DFT results

Crystal	Space group	System	Theory	Remark	Result
triclinic C19H14Cl3N2ORh	P-1	-	r²SCAN+rVV10	-	mean Bader charge (N) -1.29 e; mean Bader charge (H) 0.09 e; mean Bader charge (Rh) 0.67 e; mean Bader charge (C) 0.16 e; mean Bader charge (O) -1.19 e; mean Bader charge (Cl) -0.36 e
MgSnP2	I-42d	(001) surface, ending in half a plane of P over MgSn	r2SCAN	-	surface energy 0.86 J/m²
trigonal tantalum hemicarbide (01-11)/cubic ScNiSb(110) interface	-	-	r²SCAN+rVV10	-	shortest distance across 1.93 Å; interface dipole 0.57 eV
Sr3Pd8Zn	R3m	-	r2SCAN	-	interband ε2 (0.5 eV) 39; interband ε2 (0.75 eV) 41; interband ε2 (1 eV) 32; interband ε2 (1.25 eV) 29; interband ε2 (1.5 eV) 30; interband ε2 (2 eV) 16
rhombohedral CaLaPTe	R3m	-	HSE12	-	theoretical band gap 1.58 eV
beta-trisilicon tetranitride	P63/m	complex formed by a B dopant on a Si site and a C dopant on a N site	HSE06	-	transition level above valence band (+2/+1) 0.14 eV; transition level below conduction band (+2/+1) 5.63 eV; transition level above valence band (+1/0) 1.16 eV; transition level below conduction band (+1/0) 4.62 eV; transition level above valence band (0/-1) 1.68 eV; transition level below conduction band (0/-1) 4.09 eV
tetragonal CaO9Ti4	P4/n	valence-band holes	HSE06 + SOC	-	Seebeck coefficient at 600 K (doping 1e+18 per cm³) 816 μV/K; Seebeck coefficient at 600 K (doping 1e+19 per cm³) 618 μV/K; Seebeck coefficient at 600 K (doping 1e+20 per cm³) 419 μV/K; Seebeck coefficient at 600 K (doping 1e+21 per cm³) 220 μV/K
rhombohedral B2BaHfO6	R-3c	F dopant on an O site, in the growth that favours it most	r²SCAN with HSE06 band edges	further charges may be stable	formation energy with Fermi level at valence band top (charge +1) -2.69 eV; formation energy with Fermi level at valence band top (charge 0) 2.48 eV; formation energy with Fermi level at valence band top (charge -1) 6.85 eV
inverse spinel cobalt ferrite	Imma	-	PBE0	in the model cell's axes, which needn't be the real crystal's	elastic constant C11 319 GPa; elastic constant C12 122 GPa; elastic constant C13 153 GPa; elastic constant C33 274 GPa; elastic constant C44 84.4 GPa; elastic constant C66 57.7 GPa
monoclinic Hf3N2O3	Cm	S dopant on a N site, site 2a at 0.62 0 0.69, in the growth that favours it most	r²SCAN with HSE06 band edges	-	formation energy with Fermi level in mid gap 1.86 eV
substitutional P on Ge or Si sites at the Ge/Si0.25Ge0.75(001) interface	-	0.79×10¹⁴ per cm²	r2SCAN	the alloy is an ordered stand-in	segregation energy (from the interior of Si0.25Ge0.75) 0.00 eV; segregation energy (from the interior of Ge) -0.02 eV
Rb2TlAsF6	R3	-	r2SCAN	-	hole mass (in the ab plane) 1.3 m_e; hole mass (along c) 2.0 m_e
K2PtNp3O12	R-3m	-	r²SCAN+U	-	energy above hull 75 meV/atom; density 6.26 g/cm³
Rb3AsTe3	P213	temperature: 300	Boltzmann equation in PET-MAD, on a structure that the potential relaxed and DFT didn't	-	share of the lattice thermal conductivity that is tunnelling between modes at 300 K by the Boltzmann equation in a learned potential 53.98 %; share of the heat-carrying phonons' scattering that is by four-phonon collisions at 300 K by the Boltzmann equation in a learned potential 12.6 %; free path beyond which half of the heat is carried at 300 K by the Boltzmann equation in a learned potential 7.2 nm; lattice thermal conductivity along a at 300 K by the Boltzmann equation in a learned potential 0.19 W/(m K); lattice thermal conductivity along b at 300 K by the Boltzmann equation in a learned potential 0.19 W/(m K); lattice thermal conductivity along c at 300 K by the Boltzmann equation in a learned potential 0.19 W/(m K)
rhombohedral AgCs2O12Pu3	R-3m	-	r²SCAN+U	-	energy above hull 66 meV/atom; density 6.60 g/cm³
rhombohedral Ba3GdInS6	R-3c	at 600 K	r²SCAN+rVV10	-	lattice thermal conductivity (a) 0.93 W/(m K); lattice thermal conductivity (b) 0.93 W/(m K); lattice thermal conductivity (c) 1.3 W/(m K)
monoclinic AlLaMg11	C2/m	-	r2SCAN	-	width of hyperbolic range 0.00 eV; mean interband ε2 from 800 to 2500 nm 63
orthorhombic AsHgP	C2221	temperature: 600, bands: hse06, carriers: holes, doping: 19	AMSET without the carriers' screening of phonons (r²SCAN's bands fitted to HSE06's, with spin-orbit coupling)	-	Seebeck coefficient with 10¹⁹ holes per cm³ at 600 K by AMSET 309 μV/K; peak power factor with holes at 600 K by AMSET 14.4 μW/(cm K²); peak power factor with holes at 600 K by AMSET along the best axis 16.8 μW/(cm K²); ratio of the best axis's peak power factor with holes at 600 K by AMSET to the worst axis's at that doping 1.4; peak figure of merit with holes at 600 K for an assumed lattice 0.49
rhombohedral PbSe2Sn	R3m	-	HSE06	-	density 6.766 g/cm³; mean distance to the nearest neighbour 2.877 Å; lattice constant a 4.204 Å; lattice constant c 23.27 Å; mean distance from the Se site to its first shell of neighbours 3.002 Å
tetragonal CCo2Ga2Ni4	P4/mmm	-	r2SCAN	-	states at the Fermi level per eV per atom of its element (Co 3d) 0.35; states at the Fermi level per eV per atom of its element (Ni 3d) 0.29; states at the Fermi level per eV per atom of its element (Ga 4s) 0.010; states at the Fermi level per eV per atom of its element (Ga 4p) 0.052; states at the Fermi level per eV per atom of its element (C 2p) 0.043
cadmium/gallium antimonide (110) contact	-	-	r²SCAN with HSE06 band edges	this method failed a lab check: a barrier's change between two contacts on one III–V crystal; this method failed a lab check: a barrier's change between two nitrides or other such compounds on Si or Ge	electron barrier 0.526 eV; hole barrier 0.0111 eV
tetragonal CuRuSn	P4/nmm	-	HSE06	-	lowest optical phonon at the zone centre (negative if imaginary) 66.02 cm⁻¹
monoclinic O4ScY	Cm	-	PBEsol	-	volume 11.6 Å³ per atom
Cu3NbO4	I-42m	-	r2SCAN	-	volume 12.3 Å³ per atom
hexagonal CuP2PtSr2	P-6m2	-	r2SCAN	-	plasma frequency 3.72 eV; rms Fermi velocity 6.72 ×10⁵ m/s; resistivity times mean free path 27.3 ×10⁻¹⁶ Ω m²; lowest plasma frequency 0.45 eV; highest plasma frequency 4.55 eV; resistivity times mean free path along best axis 18.6 ×10⁻¹⁶ Ω m²
BaP15	P-1	-	r²SCAN+rVV10	-	resistivity times mean free path along worst axis 116 ×10⁻¹⁶ Ω m²
Sr3Ga2Sn4	C2/m	-	r2SCAN	-	volume 29.6 Å³ per atom
CoB	Pnma	-	PBEsol	-	density of states within about 0.2 eV of the Fermi level 0.194 states/eV per atom; shear modulus (Hill average) 163.2 GPa; Young's modulus (Hill average) 420.4 GPa; Poisson's ratio (Hill average) 0.288; longitudinal speed of sound in a polycrystal 8.435 km/s; transverse speed of sound in a polycrystal 4.603 km/s
tetragonal Ca5In4Zn	P4/mmm	-	r2SCAN	-	reflectance (450 nm) 58 %; reflectance (550 nm) 57 %; reflectance (633 nm) 62 %; reflectance (650 nm) 63 %
monoclinic Ag10Mn	C2/m	-	PBEsol	-	density of states within about 0.4 eV of the Fermi level 0.312 states/eV per atom; spin polarisation near the Fermi level -14.93 %; largest spin moment on one atom 3.948 μB
Sr2MgAg6	P-3m1	-	r2SCAN	-	absorption of a small sphere in water (400 to 700 nm) 32 μm²/μm³; absorption of a small sphere in water (700 to 1350 nm) 3.3 μm²/μm³
Ca2CuO3	Immm	-	PBE0	-	isotropic shear modulus 69.2 GPa; isotropic Young's modulus 175 GPa; isotropic Poisson's ratio 0.263; elastic constant C11 192 GPa; elastic constant C12 34.7 GPa; elastic constant C13 45.0 GPa